First-principles data

- KCuSe (#187): SevenNet-l3i5 (machine-learned potential) cell volume V 75.47 Å³, number of atoms in the cell 3
- Pt(O2)F6 (#2): r2SCAN conventional cell volume 126.5 Å³, number of atoms in the cell 9, volume per atom 14.05 Å³
- HgYOSe (#5): WC volume of the conventional unit cell (16 atoms) 326.5 Å³, volume per atom 20.41 Å³
- Co3GaC (Pm-3m): SOGGA cell volume 49.71 Å³, number of formula units Z 1
- ordered Mg0.5Cd0.5In0.5Ga1.5O4 (#160): MACE-MPA-0 (machine-learned potential) unit-cell volume (hexagonal axes, 42 atoms) 501.8 Å³, volume per atom 11.95 Å³
- Ti2Ag3Al3 (#47): MACE-MPA-0 (machine-learned potential) volume of the unit cell (Z = 1) 132.4 Å³, volume per atom 16.55 Å³
- FePt2Ni (#10): LDA unit cell volume 51.78 Å³, number of atoms in the cell 4, volume per atom 12.95 Å³
- KNa4I5 (#166): r²SCAN+SOC conventional cell volume (hexagonal axes) 1073 Å³, number of formula units Z 3
- Hg3RbK2Bi2 (#156): PBEsol unit cell volume (Z = 1) 279.8 Å³, volume per atom 34.98 Å³
- TaCr5 (Cmmm): PBEsol cell volume (Z = 2) 147.3 Å³, volume per atom 12.27 Å³
- L12 AgAu3 (Pm-3m): EAM (force field) conventional cell volume (Z = 1) 67.21 Å³
- HfOsIrAl (#216): r2SCAN cell volume (Z = 4) 246.1 Å³
- Ru2RhNi (#156): r2SCAN cell volume V (4 atoms) 51.76 Å³
- AgSnBi (#131): PBEsol volume of the conventional unit cell (Z = 2) 159.6 Å³, volume per atom 26.60 Å³
- LiScSn (F-43m): r2SCAN unit-cell volume 250.4 Å³, number of formula units Z 4
- InTaN2 (#122): r2SCAN volume of the conventional unit cell (Z = 4) 297.6 Å³, volume per atom 18.60 Å³
- BaIn2O4 (#182): SevenNet-0 (machine-learned potential) unit cell volume 281.9 Å³, number of atoms in the cell 14
- Ba2AlNbO6 (Fm-3m): SevenNet-0 (machine-learned potential) unit cell volume (Z = 4) 527.0 Å³, volume per atom 13.17 Å³
- Sn4SeS3 (#221): LDA unit cell volume 189.4 Å³, number of formula units Z 1
- Zr3PtNiCuAl3 (P-6): HISS volume of the unit cell 149.3 Å³, number of formula units Z 1
- MoTe2O7 (Pmn21): r²SCAN+D4 cell volume V 317.4 Å³, number of atoms in the cell 20
- Sc5GaTe4 (#166): r²SCAN+rVV10 cell volume (hexagonal axes, 30 atoms) 735.6 Å³
- In5Al2Sb7 (R3m): PBEsol cell volume V (hexagonal axes, 42 atoms) 1386 Å³
- Cu2Ge (P4/nmm): PBE cell volume (Z = 2) 84.85 Å³, volume per atom 14.14 Å³